First-principles data

1. GaInRb2As2O (Cm): MACE-MPA-0+D3(BJ) (machine-learned potential) polycrystalline shear wave velocity 1.887 km/s, elastic Debye temperature θ_D 213.3 K
2. Ba2CN2BrCl (Cm): HSE polycrystalline shear wave velocity 1.734 km/s, elastic Debye temperature θ_D 195.7 K
3. ZnCuRhY3Mg3 (P-62m): PET-OMat-S (machine-learned potential) polycrystalline shear wave velocity 2.271 km/s, elastic Debye temperature θ_D 270.9 K
4. MgTaPt2 (P4/mmm): HSE polycrystalline shear wave velocity 2.528 km/s, elastic Debye temperature θ_D 333.6 K